{"compound": "Au₂Ba₇InPt₂", "space_group": "I4/mmm", "method": "r2SCAN", "net magnetic moment [μB/atom]": 0.00}
{"compound": "2H-CSi", "space_group": "P6₃mc", "system": "Siᵢ center", "method": "HSE06", "transition level above valence band (+4/+3) [eV]": 0.07, "transition level below conduction band (+4/+3) [eV]": 3.10, "transition level above valence band (+3/+2) [eV]": 0.89, "transition level below conduction band (+3/+2) [eV]": 2.27, "transition level above valence band (+2/0) [eV]": 2.39, "transition level below conduction band (+2/0) [eV]": 0.77}
{"compound": "Ga₄MgSc₅", "space_group": "P4/mmm", "method": "r2SCAN", "width of hyperbolic range [eV]": 0.00, "mean interband ε2 from 800 to 2500 nm": 32}
{"compound": "a-P–Se–S (13 at.% P, 24 at.% Se and 63 at.% S)", "method": "r2SCAN+rVV10", "remark": "a learned potential made the glass", "mean Born charge (P) [e]": 2.09, "mean Born charge (S) [e]": -0.43, "mean Born charge (Se) [e]": 0.04}
{"compound": "GeSTh", "space_group": "I4/mmm", "method": "r2SCAN+rVV10", "shear modulus [GPa]": 65, "Young's modulus [GPa]": 163}
{"compound": "Ca2GeS3", "space_group": "Immm", "method": "r2SCAN", "remark": "has imaginary modes; without LO-TO splitting", "highest zone-center phonon frequency [cm-1]": 271}
{"compound": "HgI₂Zr", "space_group": "R3m", "method": "r2SCAN+rVV10", "electron density of states mass [m_e]": 2.3, "effective density of conduction states at 300 K [per cm³]": 8.5e+19, "distance to the next conduction band [eV]": 0.71, "hole mass [m_e]": 0.66, "hole density of states mass [m_e]": 2.2, "effective density of valence states at 300 K [per cm³]": 8.4e+19}
{"compound": "C18H19N", "space_group": "C2", "method": "r2SCAN+rVV10", "volume [Å³/atom]": 8.7}
{"compound": "AlGa₂PdPt₂Zr₃", "space_group": "Amm2", "method": "r2SCAN", "mean Bader charge (Zr) [e]": 1.74, "mean Bader charge (Pd) [e]": -1.89, "mean Bader charge (Pt) [e]": -2.35, "mean Bader charge (Ga) [e]": -0.06, "mean Bader charge (Al) [e]": 1.50}
{"compound": "CrIn₃O₆", "space_group": "R3̄", "method": "r2SCAN+U", "mean electron effective mass [m_e]": 0.29}
{"compound": "M-LiO₈Ta₃", "system": "W_Ta center, at (0.24, 0.09, 0.75), Wyckoff 8f", "method": "DD-RSH-CAM", "transition level above valence band (+1/0) [eV]": 4.42, "transition level below conduction band (+1/0) [eV]": 1.66, "transition level above valence band (0/-1) [eV]": 4.86, "transition level below conduction band (0/-1) [eV]": 1.22, "transition level above valence band (-1/-2) [eV]": 5.37, "transition level below conduction band (-1/-2) [eV]": 0.71}
{"compound": "AuBiRb₂", "space_group": "Cmcm", "method": "r2SCAN+rVV10", "distance to the next valence band [eV]": 0.39}
{"compound": "GaY₂Zn₂", "space_group": "C2/m", "method": "r2SCAN", "mean Bader charge (Y) [e]": 1.55, "mean Bader charge (Zn) [e]": -1.04, "mean Bader charge (Ga) [e]": -1.03}
{"compound": "InO₃Rh perovskite", "system": "n-type conduction", "method": "r2SCAN + SOC", "remark": "The undoped crystal's own electrons and holes change the coefficient by 10 μV/K or more up to 10¹⁹ per cm³ at 900 K, and the second set's often at heavier doping and lower temperature too. Those values hang on the gap, and on giving electrons and holes the same relaxation time. r2SCAN usually makes a gap too narrow. HSE06 gives these bands a gap of 2.17 eV", "Seebeck coefficient at 300 K (doping 1e+18 per cm³) [μV/K]": -471, "Seebeck coefficient at 300 K (doping 1e+19 per cm³) [μV/K]": -295, "Seebeck coefficient at 300 K (doping 1e+20 per cm³) [μV/K]": -201, "Seebeck coefficient at 300 K (doping 1e+21 per cm³) [μV/K]": -109}
{"compound": "tetragonal CdGeAs₂(100)/hexagonal SrTa₄O₁₁(112̄0) heterojunction", "method": "r2SCAN+rVV10 with HSE06 band edges", "valence offset (film less substrate) [eV]": 3.38, "conduction offset (film less substrate) [eV]": -1.07}
{"compound": "FeCo14Ga", "space_group": "Cmmm", "method": "r2SCAN", "states at the Fermi level per eV per atom of its element (Fe 3d)": 0.40, "states at the Fermi level per eV per atom of its element (Co 3d)": 0.74, "states at the Fermi level per eV per atom of its element (Ga 4s)": 0.051, "states at the Fermi level per eV per atom of its element (Ga 4p)": 0.22}